Calculated properties

crystal	space group	method	result
weberite-type Ag2MgFeF7	-	r2SCAN+U	mean Bader charge (Ag) 0.82 e; mean Bader charge (Mg) 1.80 e; mean Bader charge (Fe) 2.15 e; mean Bader charge (F) -0.80 e
tetragonal SrMg4Au5	P4/mmm	r2SCAN	mean Bader charge (Sr) 1.32 e; mean Bader charge (Mg) 1.61 e; mean Bader charge (Au) -1.56 e